Computed values

According to r2SCAN, LaY2C6 (C2/m) has an absorption cross section per particle volume (C_abs/V) for a small sphere immersed in water, 400 to 700 nm of 70 μm²/μm³ and an absorption cross section per particle volume (C_abs/V) for a small sphere immersed in water, 700 to 1350 nm of 2.7 μm²/μm³.

At the r2SCAN level, tetragonal Ta4FeAs (P4/mcc, #124) shows a local magnetic moment on Fe of 0.16 μB.

According to r2SCAN, tetragonal LaNiRhGaSb (P4/nmm, #129) (remark: metallic, and in good metals electrons carry most of the heat) has a Pugh's ratio B/G of 2.32, a longitudinal elastic wave velocity (v_l) of 4.69 km/s, a shear sound velocity of 2.45 km/s, a Debye-averaged speed of sound of 2.74 km/s, a Θ_D of 305 K and a minimum lattice contribution to the thermal conductivity of 0.74 W m-1 K-1.

According to r2SCAN, rhombohedral Pd6PtSi (R-3, #148) has a ⟨q_Bader⟩(Pd) of -0.24 e, a ⟨q_Bader⟩(Pt) of -0.30 e and a ⟨q_Bader⟩(Si) of 1.72 e.

According to PBEsol, trigonal Li2HfP2 (P-3m1, #164) has an average DOS within approximately ±0.2 eV of the Fermi level of 0.101 states/eV per atom, a VRH shear modulus G of 52.02 GPa, an E_Hill of 125.3 GPa, an elastic constant C11 of 149.0 GPa, an elastic constant C12 of 40.26 GPa and an elastic constant C13 of 37.07 GPa.

According to r2SCAN, tetragonal Y2MoO5 (I4/m, #87) has a mean atomic volume of 13.2 Å³ per atom.

At the r2SCAN+rVV10 level, a film of hexagonal Ti2AlC(0001) on tetragonal SnO2(100) shows a shortest nearest-neighbour distance across the interface of 1.90 Å and an interface dipole potential of -1.06 eV.

According to r2SCAN+rVV10, the tetragonal Ca11Bi10(101) surface (I4/mmm, #139) (outermost layer Ca, subsurface 2 Bi) has a work function of 4.10 eV.

According to r2SCAN, PdCuZn6 (C2/m) has a ⟨q_Bader⟩(Pd) of -0.63 e, a ⟨q_Bader⟩(Cu) of -0.14 e and a ⟨q_Bader⟩(Zn) of 0.13 e.

At the PBEsol level, the (11-20) surface of Pr2O2S (P-3m1) (3.9 Å film) shows a magnetic moment per atom of 0.80 μB/atom.

According to r2SCAN, orthorhombic MgCu5Al7 (Imm2, #44) has a mean atomic volume of 14.3 Å³ per atom.

According to r2SCAN+rVV10, tetragonal La2ZnSb4 (P-4m2, #115) has a real permittivity ε′ at 633 nm of 9.2 and an absorptive part ε_2 of the complex permittivity for 633 nm light of 12.

At the r2SCAN level, Ta in dilute solid solution in hexagonal CrNb4S8 (P63/mmc, #194) (remark: it replaces Nb) shows a dissolution energy at saturation of -0.04 eV and a volume change of 0.1 Å³ per solute atom.

According to r2SCAN+rVV10, monoclinic Cs2HfCl2F4 (C2/m, #12) has a m*_h,b of 1.3 mₑ, a m_h* along [10−1] of 26 mₑ and an effective hole mass along a direction tilted 24° from the normal to the a–b plane of 49 mₑ.

According to r2SCAN, tetragonal CoIr4Ga5 (P4/mmm, #123) has a mean atomic volume of 13.4 Å³ per atom.

At the HSE06 level, the orthorhombic thallium lead triiodide(011) surface (Cmcm, #63) (outermost layer I, subsurface I and I, from the bulk band edges) shows a VBM depth below vacuum of 6.59 eV.

At the r2SCAN level, ScMgAg3 (Cmcm) shows a plasma energy ħω_p of 4.46 eV, a root-mean-square Fermi velocity of 5.15 ×10⁵ m/s, a resistivity–mean free path product (ρλ) of 14.0 ×10⁻¹⁶ Ω m², a minimum unscreened plasma frequency of 2.93 eV, a largest principal plasma frequency of 5.05 eV and a figure of merit ρλ along the optimal transport axis of 11.0 ×10⁻¹⁶ Ω m².

At the r2SCAN level, rhombohedral silicon oxide phosphate (R-3, #148) shows a sum of the elastic compliance constants s11 and s12 at 0 K of 6.76 1/TPa, an elastic compliance S13 at 0 K of -1.91 1/TPa and an elastic compliance S33 at 0 K of 5.73 1/TPa.

At the HSE06 level, the monoclinic Ag2Ga2TeSe3(001) surface (C2, #5) (outermost layer Ag, subsurface Te, from the bulk band edges) shows a VBM depth below vacuum of 5.56 eV.

At the r2SCAN+U shifted to the HSE06 gap level, rhombohedral MgCr3(SO4)6 (R3, #146) shows a calculated blueshift of the absorption onset from the bandgap of 0.04 eV, a photon energy at which the direct absorption coefficient reaches 10 μm⁻¹ of 1.10 eV, an α at 589 nm (direct transitions only) of 5.5 per μm and an ideal solar cell efficiency η (thickness L = 0.5 μm, direct absorption) of 29.0 %.

According to HSE06, Mn2O3F (Amm2) has a largest sphere-integrated Mn moment magnitude of 3.25 μB.

According to r2SCAN shifted to the HSE06 gap, B20 osmium monosilicide has an α at 589 nm (direct transitions only) of 20 per μm and an ideal solar cell efficiency η (thickness L = 0.5 μm, direct absorption) of 31.1 %.

According to r2SCAN, orthorhombic ZnAlGe2As4 (Fmm2, #42) (remark: metallic, and in good metals electrons carry most of the heat) has a Pugh's ratio B/G of 1.90, a longitudinal elastic wave velocity (v_l) of 4.67 km/s, a shear sound velocity of 2.60 km/s, a Debye-averaged speed of sound of 2.89 km/s, a Θ_D of 302 K and a minimum lattice contribution to the thermal conductivity of 0.68 W m-1 K-1.

At the r2SCAN level, monoclinic Ba2AlSn3 (Cm, #8) shows an interband ε_2 at 3 eV of 16 and an interband ε_2 at 5 eV of 6.5.